MACE-MPA-0 (machine-learned potential) run on AlPb2NbO6 (Pmm2, no. 25) finished: volume of the unit cell = 130.1 Å³, number of formula units Z = 1, volume per atom = 13.01 Å³
DFT (r2SCAN) run on Bi2CuO4 (Pnnm, no. 58) finished: volume of the unit cell = 211.1 Å³, number of atoms in the cell = 14
DFT-PBE run on dhcp La (P63/mmc) finished: volume of the unit cell = 148.4 Å³, number of atoms in the cell = 4, volume per atom = 37.11 Å³
MACE-MPA-0 (machine-learned potential) run on Fe3Co4Ni5 (P4/mmm, no. 123) finished: volume of the unit cell = 134.8 Å³, number of atoms in the cell = 12
hybrid DFT (HSE06) run on YCuOSe (P4/nmm) finished: volume of the unit cell (8 atoms) = 131.9 Å³
PET-OMat-S (machine-learned potential) run on Y6Si2PTe3 (C2/m, no. 12) finished: volume of the unit cell = 645.8 Å³, number of formula units Z = 2
DFT (r2SCAN) run on NaPd4Cd8 (I4/mmm, no. 139) finished: volume of the unit cell (26 atoms) = 512.7 Å³, volume per atom = 19.72 Å³
r²SCAN+D4 run on TaSeS (P3m1, no. 156) finished: volume of the unit cell (Z = 1) = 63.21 Å³
MACE-MPA-0 (machine-learned potential) run on In4Sb3Bi (P-43m, no. 215) finished: volume of the unit cell = 295.1 Å³, number of atoms in the cell = 8
DFT (r2SCAN) run on Fe2BP3O12 (P63/m, no. 176) finished: volume of the unit cell (36 atoms) = 415.4 Å³
DFT-PBEsol run on NaCl-type SrTe finished: volume of the unit cell = 288.2 Å³, number of formula units Z = 4
DFT (r2SCAN) run on Ti3C2N (Immm, no. 71) finished: volume of the unit cell (Z = 2) = 119.3 Å³
DFT (r2SCAN) run on GeSiO(PO4)2 (P1, no. 1) finished: volume of the unit cell (Z = 2) = 345.8 Å³, volume per atom = 13.30 Å³
DFT-PBEsol run on In4GaAs2P3 (R3m, no. 160) finished: volume of the unit cell (hexagonal axes) = 762.4 Å³, number of formula units Z = 3, volume per atom = 25.41 Å³
AM05 run on LiRbKAs (F-43m, no. 216) finished: volume of the unit cell = 524.7 Å³, number of atoms in the cell = 16
hybrid DFT (HSE06) run on delafossite CoPdO2 (R-3m, no. 166) finished: volume of the unit cell (hexagonal axes, Z = 3) = 122.0 Å³
r²SCAN+D3(BJ)-ATM run on Sc2In2Al3N7 (R3m, no. 160) finished: volume of the unit cell (hexagonal axes, 42 atoms) = 433.6 Å³
DFT (r2SCAN) run on NaMgN (P213) finished: volume of the unit cell = 171.5 Å³, number of atoms in the cell = 12
DFT (r2SCAN) run on LaF3 (P63/mmc, no. 194) finished: volume of the unit cell = 110.0 Å³, number of atoms in the cell = 8, volume per atom = 13.75 Å³
DFT-PBEsol run on BaSr4Ca (P4/mmm) finished: volume of the unit cell (6 atoms) = 304.3 Å³
SevenNet-l3i5 (machine-learned potential) run on ScPb2TaO6 (Amm2, no. 38) finished: volume of the unit cell = 284.5 Å³, number of atoms in the cell = 20, volume per atom = 14.22 Å³
r²SCAN+rVV10 run on Li2PbZnO4 (Pmn21, no. 31) finished: volume of the unit cell (Z = 2) = 192.5 Å³, volume per atom = 12.03 Å³
DFT (r2SCAN) run on LiGdOSe (P4/nmm) finished: volume of the unit cell = 138.6 Å³, number of atoms in the cell = 8
DFT-PBEsol run on TeO2 (C2/c, no. 15) finished: volume of the unit cell = 191.9 Å³, number of atoms in the cell = 12, volume per atom = 15.99 Å³
r²SCANh run on Tl2MoO4 (R3) finished: volume of the unit cell (hexagonal axes) = 537.0 Å³, number of formula units Z = 3
N12 run on Mn2CuGe (P4/mmm, no. 123) finished: volume of the unit cell (Z = 1) = 48.50 Å³
r²SCAN+rVV10 run on C11H7N5 (Cc) finished: volume of the unit cell = 918.2 Å³, number of formula units Z = 4
MACE-MPA-0 (machine-learned potential) run on BeGeSb2 (R3m, no. 160) finished: volume of the unit cell (hexagonal axes) = 310.7 Å³, number of formula units Z = 3
DFT-PBEsol run on Ca2RhO4 (I4/mmm, no. 139) (remark: doubtful: two programs disagree under PBEsol) finished: volume of the unit cell (14 atoms) = 172.8 Å³
DFT (LDA) run on alpha-Bi2O3 (P21/c, no. 14) finished: volume of the unit cell (Z = 4) = 314.0 Å³
DFT-PBEsol run on cubic NbN finished: volume of the unit cell (8 atoms) = 84.05 Å³, volume per atom = 10.51 Å³
DFT (r2SCAN) run on YSn3 (Pm-3m) finished: volume of the unit cell (Z = 1) = 103.6 Å³